First-principles data

With PET-OMAD, quasi-harmonic to first order, at constant pressure (on a structure that the potential relaxed and DFT didn't), we obtain for MgAl2S4 (I-42m) a constant-pressure heat capacity at 300 K from a machine-learning potential of 149.8 J/(mol K). Calculations on VCu4SCl6 (F-43m) with PET-OMat, quasi-harmonic to first order, at constant pressure, on a structure that the potential relaxed and DFT didn't yield a constant-pressure heat capacity at 300 K from a machine-learning potential of 283 J/(mol K). With a learned potential, quasi-harmonic to first order, at constant pressure, on a structure that the potential relaxed and DFT didn't, we obtain for SrCaTl6 (P4/mmm) a constant-pressure heat capacity at 300 K from a machine-learning potential of 209.6 J/(mol K). With PET-MAD, quasi-harmonic to first order, at constant pressure (on a structure that the potential relaxed and DFT didn't), we obtain for Tl3Lu (Pm-3m) a constant-pressure heat capacity at 300 K from a machine-learning potential of 102.4 J/(mol K). With a learned potential, quasi-harmonic to first order, at constant pressure, on a structure that the potential relaxed and DFT didn't, we obtain for Au3Ba2Ge5 (P-4m2) a constant-pressure heat capacity at 300 K from a machine-learning potential of 249 J/(mol K). Calculations on BeB2C2 (Pbcm) with a learned potential, quasi-harmonic to first order, at constant pressure, on a structure that the potential relaxed and DFT didn't yield a constant-pressure heat capacity at 300 K from a machine-learning potential of 56.5 J/(mol K). Calculations on BaPt4Sn12 (Im-3) with a learned potential, quasi-harmonic to first order, at constant pressure, on a structure that the potential relaxed and DFT didn't yield a constant-pressure heat capacity at 300 K from a machine-learning potential of 418 J/(mol K). With PET-OMAD, quasi-harmonic to first order, at constant pressure (on a structure that the potential relaxed and DFT didn't), we obtain for indium vanadate (InVO4) (Cmcm) a constant-pressure heat capacity at 300 K from a machine-learning potential of 112.2 J/(mol K).